Computed values

- trigonal SrIr₂O₆ in P3̄1m: r2SCAN meta-GGA cell volume 126.5 Å³, number of formula units Z 1
- In7B6Se6 in R-3: r2SCAN meta-GGA cell volume V (hexagonal axes, 114 atoms) 3043 Å³, volume per atom 26.69 Å³
- orthorhombic Pt₃P₄ in Pbca: r2SCAN+rVV10 unit-cell volume (Z = 4) 457.2 Å³
- orthorhombic FeO(OH)·H₂O in Cmc2₁: r2SCAN+U+rVV10 cell volume (Z = 4) 227.6 Å³, volume per atom 8.130 Å³